{"compound": "H2Mg2O3", "space_group": "No. 164", "method": "rev-vdW-DF2", "volume of the conventional unit cell [Å³]": 59.98, "number of formula units Z": 1}
{"compound": "LiNaAg2Se2 (lithium sodium silver selenide)", "space_group": "No. 164", "method": "MS-PBEl", "cell volume V [Å³]": 125.6, "number of formula units Z": 1, "volume per atom [Å³]": 20.93}
{"compound": "GdZnGe (gadolinium zinc germanide)", "space_group": "No. 194", "method": "DFT-r2SCAN", "unit-cell volume (12 atoms) [Å³]": 247.0}
{"compound": "antifluorite magnesium germanide", "space_group": "No. 225", "method": "rSCAN", "unit cell volume (12 atoms) [Å³]": 257.5}